Computed values

PbTiCSn (P3m1)
functional: PW91
cell volume: 86.98 Å³
number of formula units Z: 1

Cs2CaICl3 (Immm)
functional: PBEsol
cell volume (14 atoms): 555.5 Å³